Calculated properties

We ran hybrid DFT (HSE06) on O$_8$Sr$_3$Ta$_2$ (space group No. 88) and found that its cell volume V is 1507 Å³ and its number of atoms in the cell is 104. When ordered W$_{0.5}$Mo$_{0.5}$ (space group No. 67) is calculated with DFT (PBEsol), the cell volume V (8 atoms) is 124.3 Å³. We ran r2SCAN+rVV10 on As$_{22}$InMoSe$_{24}$Te$_{12}$ (space group No. 6) and found that its cell volume V (60 atoms) is 1564 Å³. When CdI$_6$Sr$_2$ (space group No. 162) is calculated with HSE06+D3, the cell volume V is 398.1 Å³ and the number of atoms in the cell is 9. When In$_2$P$_4$SnZn (space group No. 38) is calculated with hybrid DFT (HSE06), the cell volume V is 387.4 Å³ and the number of formula units Z is 2. When Au$_4$Cd$_3$Sr (space group No. 156) is calculated with PET-OMAD-S (machine-learned potential), the cell volume V is 177.2 Å³ and the number of formula units Z is 1. We ran hybrid DFT (HSE06) on Ba2Cu2ZrS5 (space group C2/m) and found that its cell volume V is 448.8 Å³ and its number of formula units Z is 2. We ran DFT (PBEsol) on Ba$_2$Se$_3$SiTe (space group No. 11) and found that its cell volume V is 430.8 Å³, its number of atoms in the cell is 14 and its volume per atom is 30.77 Å³.